With PBEsol, we obtain for ceria (cerium(IV) oxide) [#225] (at 2.5 GPa) (remark: doubtful) an electron band mass of 3.06 m₀.

With r2SCAN, we obtain for BeZnS2 [P-4m2] an electron band mass of 0.41 m₀.

Calculations on caesium silver bismuth chloride double perovskite [#225] with r2SCAN+rVV10 yield an electron band mass of 0.39 m₀.

Calculations on Li8Se3S [#221] with PBE+D3(BJ) yield an electron band mass of 0.31 m₀.